Simulation summary

TaW3 [Fm-3m]
functional: EAM (force field)
volume of the conventional unit cell: 260.4 Å³
number of atoms in the cell: 16

CaMg2AsSb [No. 156]
functional: PBEsol+D3
volume of the conventional unit cell: 123.2 Å³
number of atoms in the cell: 5

Ag-W compound Ag3W [No. 225]
functional: vdW-DF-cx
cell volume V (Z = 4): 264.1 Å³

Mn2SeS [No. 59]
functional: r²SCAN
volume of the unit cell: 146.8 Å³
number of atoms in the cell: 8

SrTaF7 (strontium tantalum fluoride) [No. 11]
functional: HSE
unit cell volume: 242.0 Å³
number of atoms in the cell: 18

Pd20Ag3P6 (palladium silver phosphide) [No. 225]
functional: r²SCAN
cell volume V: 1743 Å³
number of atoms in the cell: 116

LaYPd5Ge2 [P4/mmm]
functional: r²SCAN
cell volume V (9 atoms): 165.8 Å³
volume per atom: 18.42 Å³

MgP4 (magnesium phosphide) [No. 14]
functional: r²SCAN
unit cell volume (10 atoms): 197.4 Å³

Li4Sn3O8 (lithium tin oxide) [No. 166]
functional: HSE
cell volume V (hexagonal axes, Z = 3): 509.0 Å³
volume per atom: 11.31 Å³

KNa3O2 [P-4m2]
functional: GGA-PBEsol
volume of the unit cell: 96.15 Å³
number of atoms in the cell: 6

L10 NiFe
functional: r²SCAN
conventional cell volume: 22.31 Å³
number of formula units Z: 1

NaCrMoS4 (sodium chromium molybdenum sulfide) [No. 10]
functional: PET-OMat-S (machine-learned potential)
conventional cell volume (Z = 1): 141.8 Å³

Pr-Hg compound PrHg2 [No. 191]
functional: CHGNet 0.3.0 (machine-learned potential)
remark: not the ground state
unit cell volume (Z = 1): 79.43 Å³

Sc2N (scandium nitride) [No. 164]
functional: AM05
cell volume V: 47.60 Å³
number of atoms in the cell: 3

Fe-Co-Pt compound FeCoPt [No. 44]
functional: SevenNet-0 (machine-learned potential)
unit-cell volume: 77.33 Å³
number of atoms in the cell: 6

MoIn16Al15Sb31Te [No. 8]
functional: r2SCAN+rVV10
volume of the unit cell (128 atoms): 4079 Å³
volume per atom: 31.87 Å³

SrBCF [No. 64]
functional: r²SCAN
unit cell volume (Z = 8): 424.0 Å³

Gd-Y-Ag-Al compound Gd5YAg4Al2 [No. 139]
functional: SevenNet-0 (machine-learned potential)
unit cell volume (24 atoms): 594.2 Å³

α2-Ti3Al
functional: PET-MAD-S 1.6 (machine-learned potential)
volume of the unit cell (8 atoms): 133.3 Å³
volume per atom: 16.67 Å³

Mg2HgSeTe2 [No. 156]
functional: SevenNet-0 (machine-learned potential)
volume of the conventional unit cell: 196.4 Å³
number of atoms in the cell: 6
volume per atom: 32.74 Å³

La-Au compound La2Au [No. 166]
functional: r²SCAN
volume of the unit cell (hexagonal axes, 9 atoms): 297.6 Å³

Ta-Pt-Ag compound TaPt2Ag [No. 123]
functional: r2SCAN+SOC
cell volume (4 atoms): 65.21 Å³
volume per atom: 16.30 Å³

MgCdZnTeO6 [No. 146]
functional: SevenNet-l3i5 (machine-learned potential)
volume of the conventional unit cell (hexagonal axes, Z = 3): 355.0 Å³

Ta4SnC2As [No. 187]
functional: r2SCAN+SOC
unit cell volume: 119.6 Å³
number of atoms in the cell: 8
volume per atom: 14.95 Å³

TiNb2VN4 (titanium niobium vanadium nitride) [No. 25]
functional: HISS
unit cell volume: 76.97 Å³
number of formula units Z: 1

AgPbN (silver lead nitride) [No. 186]
functional: GGA-PBE
unit cell volume (Z = 2): 110.7 Å³

Ba2HgGe2 [Cmmm]
functional: r²SCAN
conventional cell volume: 324.6 Å³
number of formula units Z: 2

NaNi4O4F [No. 10]
functional: r²SCAN
cell volume (Z = 2): 191.8 Å³

InGaO3 (indium gallium oxide) [No. 148]
functional: BLYP
volume of the unit cell (hexagonal axes, Z = 6): 366.3 Å³

Hf2CBi [No. 194]
functional: r²SCAN
unit cell volume: 145.1 Å³
number of formula units Z: 2

Al4Si33C36 [No. 156]
functional: r²SCAN
unit cell volume: 762.1 Å³
number of formula units Z: 1
volume per atom: 10.44 Å³

MnSiO3 clinopyroxene
functional: r2SCAN+U
volume of the conventional unit cell (40 atoms): 460.4 Å³